Calculated properties

At the r²SCAN+D3(BJ) level, Cd4ZnS4Se (Imm2) shows a volume of the conventional unit cell of 487.6 Å³ and a number of formula units Z of 2. At the r2SCAN level, Pb4SeS2Te (Cmmm) shows a volume of the conventional unit cell of 472.3 Å³ and a number of formula units Z of 2. At the PBE level, B2 ScAg shows a volume of the conventional unit cell of 40.56 Å³ and a number of atoms in the cell of 2. At the PBE level, In2AlAsN2 (Cm) shows a volume of the conventional unit cell (24 atoms) of 418.8 Å³ and a volume per atom of 17.45 Å³. According to r²SCAN+U, vanadomalayaite (CaVSiO5) has a volume of the conventional unit cell of 359.0 Å³, a number of formula units Z of 4 and a volume per atom of 11.22 Å³. According to r2SCAN, Ca2Hf3S8 (Pbam) has a volume of the conventional unit cell (Z = 2) of 642.2 Å³. According to r2SCAN, TiV3 (Fm-3m) has a volume of the conventional unit cell (16 atoms) of 240.3 Å³ and a volume per atom of 15.02 Å³. At the MACE-MPA-0+D3(BJ) (machine-learned potential) level, BiSeCl (Pnma) shows a volume of the conventional unit cell (Z = 4) of 332.4 Å³ and a volume per atom of 27.70 Å³. At the r²SCAN+U level, Mg3VO4 (P2/c) shows a volume of the conventional unit cell of 152.0 Å³, a number of formula units Z of 2 and a volume per atom of 9.500 Å³. At the r2SCAN level, Nb3V2Te4 (C2/m) shows a volume of the conventional unit cell (Z = 2) of 421.0 Å³ and a volume per atom of 23.39 Å³. According to r2SCAN, SnCo3Ge2 (P6/mmm) has a volume of the conventional unit cell of 85.80 Å³ and a number of formula units Z of 1. According to PBEsol, KLaZr2O6 (Amm2) has a volume of the conventional unit cell (Z = 2) of 280.7 Å³. According to MS-PBEl, SrCuSbF (P4/nmm) has a volume of the conventional unit cell of 168.7 Å³, a number of atoms in the cell of 8 and a volume per atom of 21.09 Å³. According to WC, CrRuFeAl (F-43m) has a volume of the conventional unit cell (16 atoms) of 192.6 Å³. At the PET-OMat-S (machine-learned potential) level, CoCuAl6 (P-6m2) shows a volume of the conventional unit cell (Z = 1) of 119.2 Å³ and a volume per atom of 14.90 Å³. According to PBEsol, ScSH (P-6m2) has a volume of the conventional unit cell of 36.03 Å³ and a number of formula units Z of 1. According to r²SCAN+rVV10, MgVO2 (P-3m1) has a volume of the conventional unit cell (Z = 3) of 114.2 Å³ and a volume per atom of 9.520 Å³. According to r2SCAN, Zr2Zn (Cmcm) has a volume of the conventional unit cell (12 atoms) of 240.0 Å³. According to PET-OMat-S (machine-learned potential), YPt2Ge (P6_3/mmc) has a volume of the conventional unit cell of 151.7 Å³ and a number of formula units Z of 2. At the rev-vdW-DF2 level, Te4O6ClF3 (P1) shows a volume of the conventional unit cell (14 atoms) of 218.1 Å³. At the PBE+D3 level, CsAgO (Cmcm) shows a volume of the conventional unit cell (Z = 4) of 369.0 Å³. According to PBE, BaSb (Pnma) has a volume of the conventional unit cell of 322.6 Å³, a number of atoms in the cell of 8 and a volume per atom of 40.32 Å³. According to SCAN, Mg6PtIn2 (P-62m) has a volume of the conventional unit cell of 187.4 Å³ and a number of atoms in the cell of 9. At the r²SCAN+U+rVV10 level, TiVBr6 (P-31m) shows a volume of the conventional unit cell of 227.5 Å³ and a number of formula units Z of 1. According to LDA, CsGaCdBr6 (P312) has a volume of the conventional unit cell of 310.0 Å³ and a number of atoms in the cell of 9. According to r²SCAN+rVV10, SnC (Fm-3m) has a volume of the conventional unit cell of 106.5 Å³, a number of formula units Z of 4 and a volume per atom of 13.31 Å³. According to vdW-DF-cx, MnP-type IrSi (Pnma) has a volume of the conventional unit cell (8 atoms) of 114.3 Å³. At the HSE06+D3 level, C4H8N3O4P (P1) shows a volume of the conventional unit cell (20 atoms) of 188.9 Å³. At the r²SCAN+rVV10 level, alpha-K2Hg3Sn2S8 shows a volume of the conventional unit cell (60 atoms) of 1624 Å³ and a volume per atom of 27.06 Å³. According to MACE-MPA-0 (machine-learned potential), MgLu2O4 (I4/mmm) has a volume of the conventional unit cell (Z = 2) of 161.6 Å³. At the r²SCAN-L level, Pb2ZrNbO6 (R3m) shows a volume of the conventional unit cell (hexagonal axes, Z = 3) of 423.4 Å³ and a volume per atom of 14.11 Å³. According to r²SCAN+rVV10, RbUZrTe5 (Pmma) has a volume of the conventional unit cell of 546.2 Å³ and a number of atoms in the cell of 16.